Calculated properties

When Li2USe3 [Cmmm, orthorhombic] is calculated with HSE06, the calculated bandgap is 2.41 eV.
When Y6GeC2Se3 [C2/m, monoclinic] is calculated with HSE06, the calculated bandgap is 0.00 eV.